First-principles data

* fluorite calcium fluoride, at 8 GPa: HSE calculated direct band gap 10.28 eV [observed: CaF2 (fluorite, Fm-3m) at ambient pressure: smallest direct gap = 11.7 eV (single crystal, Γ15-Γ1 interband transition, above exciton peak, reflection spectra)]